r2SCAN run on tetragonal RaSrCu2O4 [P4/mmm] finished: size of the spin moment per copper atom with spin-orbit interaction included = 0.44 μ_B
r²SCAN+U run on NaBaCe2(CO3)4F [P63/mmc] finished: m*_DOS (electrons) = 15 m_0, N_C (300 K) = 1.4e+21 cm⁻³, gap to the next-higher conduction band in the same spin channel = 0.00 eV, exchange splitting between the conduction band minima of the two spin channels = 0.89 eV, hole DOS effective mass = 25 m_0, effective density of states for holes at T = 300 K = 3.2e+21 cm⁻³
PBEsol run on TiV3W8 [P-4m2] finished: magnetic moment per atom = 0.1 μB/atom
PBEsol+DMFT run on trigonal TiMoTaO6 [P-31c] finished: long-time d-shell moment in the paramagnet (maximum over sites) = 2.761 μ_B, largest instantaneous d-electron local moment = 2.937 μ_B
r²SCAN + SOC run on orthorhombic AgInHfS4 [Imma] (remark: The undoped crystal's own electrons and holes change the coefficient by 10 μV/K or more up to 10¹⁸ per cm³ at 900 K, and the second set's often at heavier doping and lower temperature too. Those values hang on the gap, and on giving electrons and holes the same relaxation time. r2SCAN usually makes a gap too narrow. HSE06 gives these bands a gap of 1.55 eV) finished: undoped electrical conductivity over relaxation time along the a axis at 600 K = 0.00033 ×10¹⁸ per Ω m s, undoped electrical conductivity over relaxation time along the a axis at 900 K = 0.016 ×10¹⁸ per Ω m s, conductivity-to-relaxation-time ratio (undoped, b direction, 600 K) = 0.00034 ×10¹⁸ per Ω m s, conductivity-to-relaxation-time ratio (undoped, b direction, 900 K) = 0.016 ×10¹⁸ per Ω m s, intrinsic σ/τ along c at 600 K = 0.00030 ×10¹⁸ per Ω m s, intrinsic σ/τ along c at 900 K = 0.015 ×10¹⁸ per Ω m s
r2SCAN run on KTl4F5 [I4/m] finished: electron effective mass in the ab plane = 0.48 m_0, m_e* along c = 1.3 m_0
vdW-DF3-opt2 run on Ta3Se2 [I4/mmm] finished: magnetic moment per atom = 0.0 μB/atom
PBEsol run on Mo5Ir3Ni2 [Cm], at 10 GPa finished: mean atomic volume = 14 A^3/atom
r2SCAN run on HfZrZn2Al [Amm2] finished: heat of formation = -0.4 eV per atom
r2SCAN run on trigonal NaBaIrF6 [P312] finished: mean Bader atomic volume of sodium = 7.9 Å³, mean Bader atomic volume of barium = 26.6 Å³, mean Bader atomic volume of iridium = 14.2 Å³, mean Bader atomic volume of fluorine = 16.5 Å³
r²SCAN+rVV10 run on monoclinic Cs5RbI6 [C2/m] finished: Pugh ratio (K/G) = 2.38, longitudinal sound velocity v_L = 2.16 km/s, transverse wave speed c_T = 1.12 km/s, average acoustic velocity = 1.26 km/s, T_D = 98 K, κ_L,min = 0.17 W/m-K
r2SCAN run on Y2NbMnSi2 [P-4m2] finished: theoretical E_g = 0.0 eV
r2SCAN run on monoclinic LaMg3Zn [P2_1/m] finished: La 5d partial density of states at the Fermi level per eV per La atom = 1.87, La 4f partial density of states at the Fermi level per eV per La atom = 0.15, Zn 3d partial density of states at the Fermi level per eV per Zn atom = 0.012
r2SCAN run on PtCu2Au8 [C2/m] finished: unscreened free-carrier plasma energy ħω_p = 7.28 eV, minimum unscreened ħω_p over polarizations = 7.18 eV, quasi-static Q_LSPR (−ε_1/ε_2) at 633 nm = 0.71, solar absorptance of an opaque sample = 28 %, light transmittance τ_v of a 10 nm layer = 35 %, hyperbolic window width = 0.00 eV
PBEsol run on cubic W3Ag [Pm-3m] finished: mean atomic volume = 16 A^3/atom
r²SCAN+U+rVV10 run on Fe(OH)Cl [P21/c] finished: maximum spin moment within an atomic sphere = 3.41 μ_B, min E(other magnetic orders) − min E(altermagnetic orders) = -0.3 meV per magnetic atom